Calculated properties

At the r²SCAN level, Sc$_4$AuZn$_3$ [P4/mmm] shows a n(Sc 3d) per atom summed over filled states of 2.1, an occupied Sc 3d band center relative to the Fermi level of -1.75 eV, a n(Au 5d) per atom summed over filled states of 9.6, an occupied Au 5d band center relative to the Fermi level of -5.24 eV, a n(Zn 3d) per atom summed over filled states of 9.9 and an occupied Zn 3d band center relative to the Fermi level of -7.27 eV.
According to r²SCAN, DyOs$_2$SiC [Cmcm] (remark: 4f moments left out) has a net magnetic moment μ of 0.00 Bohr magnetons per atom.
At the r²SCAN level, Ta$_4$BC [P2/m] shows a total DOS at the Fermi energy calculated with SOC of 0.54 per eV per atom and a cohesive energy with SOC of 7.89 eV/atom.
According to PET-OMat-S (machine-learned potential), Cd$_3$HgTl$_4$Cl$_4$ [I$\bar{4}$2m] ((001) in-plane biaxial strain of +2.4%) has a minimum optical phonon frequency ω$_{min}$ at the Γ point (imaginary modes negative) of -63.10 1/cm.
According to r²SCAN, Y₂Rh₅CuB₂ [P4/mbm] has a n(B 2p) per atom summed over filled states of 2.4 and an occupied B 2p band center relative to the Fermi level of -4.08 eV.
At the r2SCAN+U level, SrBiCoSbO6 [Pc] shows a net magnetic moment μ of 0.00 Bohr magnetons per atom.
According to r2SCAN+D4, MoSi2-type Hf2Cu [I4/mmm] has a formation energy per atom of -0.13 eV/atom.
At the r²SCAN level, Y$_6$PtCu$_2$ [Immm] shows a plasma energy of 1.79 eV, a v$_F$,rms of 1.83 ×10⁵ m/s, a resistivity–mean free path product (ρλ) of 30.7 ×10⁻¹⁶ Ω m², a ħω_p,min of 1.56 eV, a largest principal plasma frequency of 2.07 eV and a resistivity–mean free path product along the best axis of 23.0 ×10⁻¹⁶ Ω m².
According to r2SCAN+rVV10, Ba$_6$Zn$_6$ZrS$_{14}$ [I4/mcm] (300 K) has a cubic-to-harmonic force ratio in percent at classical thermal displacements of 20, a four-phonon share of heat-carrying phonon scattering in per cent of 12 and an off-diagonal contribution to lattice thermal conductivity in percent of 24.
According to HSE06, MgZn4Se5 [P3m1] has a static relative permittivity of 8.6.
At the r2SCAN+rVV10 level, C$_8$H$_{11}$N$_3$O$_6$S [P$\bar{1}$] shows a cell volume per atom of 9.5 Å^3/atom.
According to r²SCAN, RbCuNb3Cl9 [P-1] has a first-order pressure coefficient of the electronic gap of 44.0 meV/GPa, a theoretical band-gap deformation potential dE_g/d ln V of -1.07 eV, a theoretical change in the smallest direct energy gap per unit volumetric strain of -1.09 eV and a bulk modulus under hydrostatic loading of 24.3 GPa.
According to r2SCAN+rVV10, (C$_4$H$_{10}$N$_2$)(C$_6$H$_6$O$_2$) [P$\bar{1}$] has a B/G ratio of 2.36, a longitudinal acoustic velocity of 4.34 km/s, a v$_t$ of 2.26 km/s, a Debye-averaged speed of sound of 2.52 km/s, a Debye temp. of 378 K and a lower limit of lattice thermal conductivity of 1.2 W m⁻¹ K⁻¹.
At the r²SCAN level, NdMn12 [I-4m2] shows a formation energy per atom of -0.01 eV/atom.
At the r²SCAN level, V$_6$IrAl [Amm2] shows a n(V 3d) per atom summed over filled states of 4.0, an occupied V 3d band center relative to the Fermi level of -1.67 eV, a n(Ir 5d) per atom summed over filled states of 7.8, an occupied Ir 5d band center relative to the Fermi level of -4.10 eV, a n(Al 3p) per atom summed over filled states of 2.7 and an occupied Al 3p band center relative to the Fermi level of -3.07 eV.
According to r2SCAN+rVV10, an Ag$_2$InAlSe$_4$(101) slab [I$\bar{4}$] (top layer Se, then In, from the bulk band edges) has a surface ionization potential of 5.87 eV.
According to r2SCAN+SOC, AuSiP [R3m] (remark: The undoped crystal's own electrons and holes change the coefficient by 10 μV/K or more up to 10¹⁹ per cm³ at 900 K, and the second set's often at heavier doping and lower temperature too. Those values hang on the gap, and on giving electrons and holes the same relaxation time. r2SCAN usually makes a gap too narrow. HSE06 gives these bands a gap of 1.34 eV) has a thermopower of the undoped material at 600 K assuming DOS-proportional scattering of -803 μV/K and a thermopower of the undoped material at 900 K assuming DOS-proportional scattering of -534 μV/K.
According to r2SCAN+SOC, Ti$_5$VIr$_2$ [P$\bar{4}$m2] has a μ$_{orb}$ of V (spins ∥ c) of -0.017 μ_B.
According to r2SCAN+rVV10, C$_{12}$H$_{18}$MoN$_6$O$_3$ [R$\bar{3}$] has a modulus of rigidity of 7.0 GPa, an E-modulus of 18.4 GPa, a Poisson ratio of 0.32, a mass per unit volume of 1.85 g/cm^3, a bulk modulus under hydrostatic loading of 15.1 GPa and a universal anisotropy index (5G_V/G$_R$ + K$_V$/K$_R$ − 6) of 2.7.
According to r²SCAN, La$_3$Pd$_2$Ge$_4$ [C2/m] has a maximum ρλ over the transport axes of 45.1 ×10⁻¹⁶ Ω m².
At the HSE06 level, InSc$_3$N$_2$As$_2$ [P3m1] shows a minimum optical phonon frequency ω$_{min}$ at the Γ point (imaginary modes negative) of 20.03 1/cm.
At the r²SCAN level, DyCu₂Si₂ [I4/mmm] shows a Dy 5d contribution to N(E$_F$) in states per eV per Dy atom of 0.38, a Cu 3d contribution to N(E$_F$) in states per eV per Cu atom of 0.082 and a Si 3p contribution to N(E$_F$) in states per eV per Si atom of 0.23.
According to PBEsol, NaRbTe [P-62m] has a cell volume per atom of 39.3 Å^3/atom.
At the r2SCAN and HSE06 level, Gd$_2$Zn(SO$_4$)$_2$(TeO$_3$)$_2$ [P$\bar{1}$] shows a band center of the strongest IR absorption of 1164 1/cm, an intensity of the strongest IR band of 2344 km/mol, an IR intensity summed over all modes of 14665 km/mol and a largest ω$_{LO}$ among the polar modes of 1229 1/cm.
At the r²SCAN level, PtCu [P4/mmm] shows a total DOS at the Fermi energy calculated with SOC of 0.76 per eV per atom and a cohesive energy with SOC of 4.66 eV/atom.
According to HSE06+BSE, AsRhF$_6$ [R$\bar{3}$] has a lowest optically allowed excitonic transition energy of 3.067 eV.
According to r²SCAN, HfNiIrSn [F$\bar{4}$3m] has a reflectivity (450 nm) of 46 %, a reflectivity (550 nm) of 41 %, a reflectivity (633 nm) of 44 % and a reflectivity (650 nm) of 43 %.
According to r²SCAN, MgCdZnF6 [P42nm] has a cell volume per atom of 12.5 Å^3/atom.
According to the study of a defect (r2SCAN+rVV10, against HSE06's band edges), a bromine-on-sulfur substitution in Cd$_3$Te$_2$S [P3m1] has a defect formation energy for a midgap Fermi level, minimized over the allowed atomic chemical potentials of -0.25 eV and a mid-gap defect formation energy minimised over sites and allowed chemical potentials of -0.25 eV.
At the r²SCAN level, KAg$_3$Cd$_2$ [Cmcm] shows a cell volume per atom of 25.2 Å^3/atom.
According to HSE06, W dopant on the interfacial Mo site of the MoSi$_2$(110)/Si(001) contact (sheet concentration of 1.12×10¹⁴ atoms/cm²) (remark: an idealized interface; the same calculation in r2SCAN failed its lab check) has an energy to transfer the dopant from the MoSi$_2$ interior to the interface of -0.04 eV and a change in electron barrier height upon doping of -0.01 eV.
At the r²SCAN level, LiAlGeTe4 [I-4] shows an optical dielectric constant calculated with r2SCAN of 8.08.